DFT results

Al1 Cu1 Ni1 Ti1 in F-43m, cubic
functional: r²SCAN
shear modulus: 71.5 GPa
Young modulus: 188 GPa
Poisson's ratio (μ): 0.31
mass density: 6.35 g/cm^3
inverse volume compressibility: 166 GPa
A_U: 1.6